Formula, Space group, Case, Method, Result
Sr2AgPBr2, R-3m, -, r2SCAN+rVV10, calculated Kane energy of the transition across the least direct gap 6.07 eV
CaLa2GeBr4, P-3m1, "gap: G0W0, wavelength: 1064, thickness: 500", r2SCAN+rVV10, calculated Kane energy of the transition across the least direct gap 1.03 eV
Ca3AsH3, Pm-3m, -, r2SCAN, calculated Kane energy of the transition across the least direct gap 1.43 eV; calculated height of the onset of absorption above the band gap 0.50 eV
Rb6(TeO3)TeF2, P3m1, -, r2SCAN, calculated Kane energy of the transition across the least direct gap 0.26 eV
SnWO4, I41/a, -, r2SCAN, calculated Kane energy of the transition across the least direct gap 2.64 eV